| compound | symmetry | system | theory | remark | result | experimental value |
|---|---|---|---|---|---|---|
| non-crystalline Hf25Mg10.4Sr3.1O57.9N3.7 | - | - | r2SCAN+rVV10 | a learned potential made the glass | density 7.71 g/cm³ | - |
| Cr2PbO5 | #11 | - | CHGNet 0.3.0 (machine-learned potential) | not the ground state; without LO-TO splitting | top optical phonon 682 cm-1 | - |
| α-quartz silicon dioxide | - | [0001], [11-20] shear strain component = +3% | DD-r2SCANH | - | computed band gap 10.3 eV | unstrained SiO2 (quartz, P3121): band gap = 9.0 eV (approximate) |
| CuC3N3H4Br | #2 | holes | HSE06+SOC | The holes are so heavy that they may hop rather than move in bands, which the calculation assumes | Seebeck coefficient at 600 K (doping 1e+18 per cm³) 770 μV/K; Seebeck coefficient at 600 K (doping 1e+19 per cm³) 571 μV/K; Seebeck coefficient at 600 K (doping 1e+20 per cm³) 372 μV/K; Seebeck coefficient at 600 K (doping 1e+21 per cm³) 170 μV/K | - |
| ZnSrAsF | #129 | - | HSE | - | computed least direct gap 1.50 eV; computed band gap with spin-orbit coupling 1.40 eV; density 5.28 g/cm³; energy above competing phases -4 meV/atom | - |
| In2AlBi3 | Cm | - | HSE | - | density of states within about 0.2 eV of the Fermi level 0.363 states/eV per atom | - |
| Lu4PAsBi2 | #10 | - | PET-OMat-S (machine-learned potential) | - | shear modulus (Hill average) 38.29 GPa; Young's modulus (Hill average) 97.22 GPa; Poisson's ratio (Hill average) 0.270; longitudinal speed of sound in a polycrystal 3.515 km/s; transverse speed of sound in a polycrystal 1.975 km/s; elastic Debye temperature 221.2 K | - |
| La2Pd3AgAl4 | P-4m2 | - | r²SCAN | - | permittivity at 633 nm (ε1) -9.2; permittivity at 633 nm (ε2) 12 | - |
| Ga4RhCa | #51 | - | r²SCAN | - | electrons per atom (filled shells, Rh 4d) 8.4; band centre from the Fermi level (filled shells, Rh 4d) -3.06 eV; electrons per atom (filled shells, Ga 4s) 1.1; band centre from the Fermi level (filled shells, Ga 4s) -6.38 eV; electrons per atom (filled shells, Ga 4p) 2.2; band centre from the Fermi level (filled shells, Ga 4p) -3.30 eV | - |
| TaNd3O7 | #20 | - | r²SCAN | signs depend on the cell's orientation | ions' part of the Pockels coefficient (r41) 0.55 pm/V; ions' part of the Pockels coefficient (r63) -0.25 pm/V; ions' part of the Pockels coefficient (r52) 0.08 pm/V | - |
| AlCu2BSe4 | #82 | - | r²SCAN | - | nearest neighbours (B–Se) 2.09 Å; nearest neighbours (Cu–Se) 2.38 Å; nearest neighbours (Al–Se) 2.40 Å | - |
| W2ScCsO8 | #164 | - | HSE | - | computed least direct gap 5.89 eV; density 4.52 g/cm³; energy above competing phases -32 meV/atom | - |
| AlNi5 | #59 | - | r²SCAN | - | lattice constant a 3.527 Å; lattice constant b 7.434 Å; lattice constant c 4.947 Å; density 8.205 g/cm³; mean distance to the nearest neighbour 2.453 Å; shortest distance between two atoms 2.443 Å | - |
| Li12Na3CsGe4O16 | #87 | - | HSE | - | electronic permittivity 2.72; refractive index 1.65; birefringence 0.001; reflectance below the gap 0.060; electronic polarisability 34.9 Å³ per formula unit | - |
| AlZn2Ni6 | #189 | - | r²SCAN | - | states at the Fermi level per eV per atom of its element (Ni 3d) 0.67; states at the Fermi level per eV per atom of its element (Zn 3d) 0.013; states at the Fermi level per eV per atom of its element (Al 3p) 0.20 | - |
| MgBa2Sb2 | #72 | at a temperature of 300 K | r2SCAN+rVV10 | - | lattice thermal conductivity (a) 1.2 W/(m K); lattice thermal conductivity (b) 1.2 W/(m K); lattice thermal conductivity (c) 2.0 W/(m K) | - |